formula & space group & theory & shear modulus [GPa] & Young's modulus [GPa] \\
\hline
orthorhombic BaCl2 & Pnma & r²SCAN & 13 & 35 \\
ReCoOs & Ama2 & r²SCAN & 182 & 464 \\
LiLa$_{2}$AsO$_{6}$ & R-3 & r²SCAN & 67 & 171 \\
BaMgSi & Pnma & r2SCAN+rVV10 & 25 & 61 \\
Ba$_{3}$WB$_{2}$O$_{9}$ & P1 & r²SCAN & 23 & 60 \\
Sc$_{2}$Ni$_{2}$Pb & P4/mbm & r²SCAN & 40 & 107 \\
TaRe2 & P63/mmc & r²SCAN & 80 & 222 \\
2H-CuScO$_{2}$ & - & r²SCAN & 49 & 133 \\